We ran MS1 on ordered Sr2PtCd3Al2.5Ga1.5 (space group Fmm2, No. 42) and found that its density of states N(E) averaged over approximately E_F ± 0.4 eV is 0.419 states/eV per atom.